Simulation summary

We ran hybrid DFT (HSE06) on Na3BiSnO5 in C2/m and found that its calculated Eg (direct) is 3.79 eV.